DFT results

Task: estimate the r2SCAN meta-GGA result for Pd3Cu5 [Cmmm, orthorhombic].
Answer: energy above hull 11 meV/atom, cohesive energy 4.08 eV/atom, states at Fermi level 0.35 per eV per atom, unenhanced Sommerfeld coefficient 6.56 mJ/(mol K²) and density 10.28 g/cm³

Q: What does r2SCAN meta-GGA give for Ca2ScIr7P3 [Cm, monoclinic]?
A: The energy above hull is 7 meV/atom, the cohesive energy is 6.12 eV/atom, the states at Fermi level is 0.53 per eV per atom, the unenhanced Sommerfeld coefficient is 16.1 mJ/(mol K²), the density is 12.42 g/cm³ and the formation energy with spin-orbit coupling is -0.855 eV/atom.

Q: What does r2SCAN meta-GGA give for Ti6Pd5Ge [Cmmm]?
A: The energy above hull is 66 meV/atom, the cohesive energy is 4.92 eV/atom, the states at Fermi level is 0.74 per eV per atom, the unenhanced Sommerfeld coefficient is 20.9 mJ/(mol K²) and the density is 7.95 g/cm³.

Task: estimate the r2SCAN meta-GGA result for Y2Ni3PdP4 [P-4m2, tetragonal].
Answer: energy above hull 45 meV/atom, cohesive energy 5.02 eV/atom, states at Fermi level 0.32 per eV per atom, unenhanced Sommerfeld coefficient 7.6 mJ/(mol K²) and density 6.54 g/cm³

Task: estimate the r2SCAN meta-GGA result for Hf3PdAl3Si2 [P-62m, hexagonal].
Answer: energy above hull 93 meV/atom, cohesive energy 5.48 eV/atom, states at Fermi level 0.61 per eV per atom, unenhanced Sommerfeld coefficient 12.87 mJ/(mol K²), density 8.71 g/cm³ and formation energy with spin-orbit coupling -0.672 eV/atom

Q: What does r2SCAN meta-GGA give for CaCu2In [Pnma, orthorhombic]?
A: The energy above hull is 96 meV/atom, the cohesive energy is 3.28 eV/atom, the states at Fermi level is 0.30 per eV per atom, the unenhanced Sommerfeld coefficient is 2.84 mJ/(mol K²) and the density is 5.78 g/cm³.

Task: estimate the r2SCAN meta-GGA result for Ca2NiGa2 [C2/m].
Answer: energy above hull 42 meV/atom, cohesive energy 3.36 eV/atom, states at Fermi level 0.59 per eV per atom, unenhanced Sommerfeld coefficient 6.95 mJ/(mol K²) and density 4.25 g/cm³

Task: estimate the r2SCAN meta-GGA result for RhIr2Zn [C2/m].
Answer: energy above hull 83 meV/atom, cohesive energy 5.43 eV/atom, states at Fermi level 0.91 per eV per atom, unenhanced Sommerfeld coefficient 8.56 mJ/(mol K²), density 16.51 g/cm³ and formation energy with spin-orbit coupling -0.142 eV/atom

Task: estimate the r2SCAN meta-GGA result for Ca2Ag3Sn4 [Fmmm, orthorhombic].
Answer: energy above hull 130 meV/atom, cohesive energy 3.12 eV/atom, states at Fermi level 0.39 per eV per atom, unenhanced Sommerfeld coefficient 8.28 mJ/(mol K²), density 6.68 g/cm³ and formation energy with spin-orbit coupling -0.246 eV/atom

Q: What does r2SCAN meta-GGA give for YZr [Pmmn, orthorhombic]?
A: The energy above hull is 88 meV/atom, the cohesive energy is 4.82 eV/atom, the states at Fermi level is 1.11 per eV per atom, the unenhanced Sommerfeld coefficient is 5.22 mJ/(mol K²) and the density is 5.39 g/cm³.

Task: estimate the r2SCAN meta-GGA result for Ta2FeB2 [Immm, orthorhombic].
Answer: energy above hull 60 meV/atom, cohesive energy 7.25 eV/atom, states at Fermi level 0.33 per eV per atom, unenhanced Sommerfeld coefficient 3.90 mJ/(mol K²), density 13.05 g/cm³ and formation energy with spin-orbit coupling -0.658 eV/atom

Q: What does r2SCAN meta-GGA give for Sr4CuGa3 [Pmm2, orthorhombic]?
A: The energy above hull is 43 meV/atom, the cohesive energy is 2.81 eV/atom, the states at Fermi level is 0.75 per eV per atom, the unenhanced Sommerfeld coefficient is 14.08 mJ/(mol K²) and the density is 4.24 g/cm³.

Task: estimate the r2SCAN meta-GGA result for ErZnSn2 [P4/nmm] (remark: 4f levels left out).
Answer: energy above hull 31 meV/atom, states at Fermi level 0.38 per eV per atom, unenhanced Sommerfeld coefficient 3.64 mJ/(mol K²), density 8.60 g/cm³ and formation energy with spin-orbit coupling -0.453 eV/atom

Task: estimate the r2SCAN meta-GGA result for SrCu3Ga2 [P6/mmm, hexagonal].
Answer: energy above hull 84 meV/atom, cohesive energy 3.41 eV/atom, states at Fermi level 0.51 per eV per atom, unenhanced Sommerfeld coefficient 7.20 mJ/(mol K²) and density 6.80 g/cm³

Task: estimate the r2SCAN+rVV10 result for BaSnBi [Immm, orthorhombic].
Answer: energy above hull 83 meV/atom, cohesive energy 3.43 eV/atom, states at Fermi level 0.40 per eV per atom, unenhanced Sommerfeld coefficient 2.85 mJ/(mol K²), density 6.82 g/cm³ and formation energy with spin-orbit coupling -0.691 eV/atom

Q: What does r2SCAN meta-GGA give for Cu2IrS4 [Imma, orthorhombic]?
A: The energy above hull is 92 meV/atom, the cohesive energy is 4.15 eV/atom, the states at Fermi level is 0.67 per eV per atom, the unenhanced Sommerfeld coefficient is 10.99 mJ/(mol K²), the density is 6.30 g/cm³ and the formation energy with spin-orbit coupling is -0.332 eV/atom.

Task: estimate the r2SCAN+rVV10 result for AuSn2Te [R3m, rhombohedral].
Answer: energy above hull 107 meV/atom, cohesive energy 3.42 eV/atom, states at Fermi level 0.38 per eV per atom, unenhanced Sommerfeld coefficient 3.60 mJ/(mol K²), density 8.88 g/cm³ and formation energy with spin-orbit coupling -0.099 eV/atom

Q: What does r2SCAN meta-GGA give for Y2Ni4RhGa3 [P-4m2]?
A: The energy above hull is 87 meV/atom, the cohesive energy is 4.64 eV/atom, the states at Fermi level is 0.63 per eV per atom, the unenhanced Sommerfeld coefficient is 15.0 mJ/(mol K²) and the density is 7.65 g/cm³.

Task: estimate the r2SCAN meta-GGA result for Y3RhSn3Ge2 [P-62m, hexagonal].
Answer: energy above hull 78 meV/atom, cohesive energy 4.65 eV/atom, states at Fermi level 0.66 per eV per atom, unenhanced Sommerfeld coefficient 13.95 mJ/(mol K²), density 7.11 g/cm³ and formation energy with spin-orbit coupling -0.725 eV/atom

Q: What does r2SCAN meta-GGA give for Cr2CoC [Pnma, orthorhombic]?
A: The energy above hull is 82 meV/atom, the cohesive energy is 4.75 eV/atom, the states at Fermi level is 0.40 per eV per atom, the unenhanced Sommerfeld coefficient is 3.72 mJ/(mol K²) and the density is 7.26 g/cm³.

Task: estimate the r2SCAN meta-GGA result for Y2NiRh4P3 [P-4m2, tetragonal].
Answer: energy above hull 63 meV/atom, cohesive energy 5.56 eV/atom, states at Fermi level 0.53 per eV per atom, unenhanced Sommerfeld coefficient 12.6 mJ/(mol K²) and density 7.82 g/cm³

Q: What does r2SCAN meta-GGA give for Mn4Al11 [P-1, triclinic]?
A: The energy above hull is 9 meV/atom, the cohesive energy is 3.72 eV/atom, the states at Fermi level is 0.30 per eV per atom, the unenhanced Sommerfeld coefficient is 10.6 mJ/(mol K²) and the density is 4.02 g/cm³.

Task: estimate the r2SCAN meta-GGA result for murashkoite (FeP).
Answer: energy above hull 0.0 meV/atom, cohesive energy 4.47 eV/atom, states at Fermi level 0.10 per eV per atom, unenhanced Sommerfeld coefficient 0.48 mJ/(mol K²) and density 6.36 g/cm³
Measurements on it find a density of 6.07 g/cm³ (MnP type, 298 K).

Q: What does r2SCAN meta-GGA give for Hf3Pd2AuAl3 [P-62m, hexagonal]?
A: The energy above hull is 61 meV/atom, the cohesive energy is 5.29 eV/atom, the states at Fermi level is 0.46 per eV per atom, the unenhanced Sommerfeld coefficient is 9.63 mJ/(mol K²), the density is 10.72 g/cm³ and the formation energy with spin-orbit coupling is -0.699 eV/atom.

Q: What does r2SCAN meta-GGA give for W2MnNi9 [P4/mmm, tetragonal]?
A: The energy above hull is 96 meV/atom, the cohesive energy is 5.10 eV/atom, the states at Fermi level is 0.80 per eV per atom, the unenhanced Sommerfeld coefficient is 22.7 mJ/(mol K²), the density is 11.38 g/cm³ and the formation energy with spin-orbit coupling is -0.016 eV/atom.

Q: What does r2SCAN meta-GGA give for La12AgIn3 [P4/mmm]?
A: The energy above hull is 38 meV/atom, the cohesive energy is 3.87 eV/atom, the states at Fermi level is 1.16 per eV per atom, the unenhanced Sommerfeld coefficient is 43.8 mJ/(mol K²) and the density is 6.80 g/cm³.

Q: What does r2SCAN meta-GGA give for Zr2AuAl [Pmmm, orthorhombic]?
A: The energy above hull is 69 meV/atom, the cohesive energy is 5.12 eV/atom, the states at Fermi level is 0.70 per eV per atom, the unenhanced Sommerfeld coefficient is 6.56 mJ/(mol K²), the density is 8.74 g/cm³ and the formation energy with spin-orbit coupling is -0.541 eV/atom.

Task: estimate the r2SCAN meta-GGA result for Zr3NiIr2ZnAl2 [Amm2, orthorhombic].
Answer: energy above hull 18 meV/atom, cohesive energy 5.78 eV/atom, states at Fermi level 0.52 per eV per atom, unenhanced Sommerfeld coefficient 11.07 mJ/(mol K²), density 9.24 g/cm³ and formation energy with spin-orbit coupling -0.823 eV/atom

Q: What does r2SCAN meta-GGA give for Mg8Zn2In [Immm, orthorhombic]?
A: The energy above hull is 32 meV/atom, the cohesive energy is 1.78 eV/atom, the states at Fermi level is 0.31 per eV per atom, the unenhanced Sommerfeld coefficient is 8.0 mJ/(mol K²) and the density is 3.19 g/cm³.

Q: What does r2SCAN meta-GGA give for Sc5MgAg3 [P63/mcm, hexagonal]?
A: The energy above hull is 63 meV/atom, the cohesive energy is 3.52 eV/atom, the states at Fermi level is 1.18 per eV per atom, the unenhanced Sommerfeld coefficient is 25.02 mJ/(mol K²) and the density is 4.98 g/cm³.

Task: estimate the r2SCAN meta-GGA result for Rh2IrAl3 [P4/mmm, tetragonal].
Answer: energy above hull 1 meV/atom, cohesive energy 5.92 eV/atom, states at Fermi level 0.21 per eV per atom, unenhanced Sommerfeld coefficient 2.94 mJ/(mol K²), density 9.99 g/cm³ and formation energy with spin-orbit coupling -1.114 eV/atom

Task: estimate the r2SCAN meta-GGA result for Sc4FeAl [C2/c, monoclinic].
Answer: energy above hull 112 meV/atom, cohesive energy 4.19 eV/atom, states at Fermi level 0.87 per eV per atom, unenhanced Sommerfeld coefficient 12.30 mJ/(mol K²) and density 3.42 g/cm³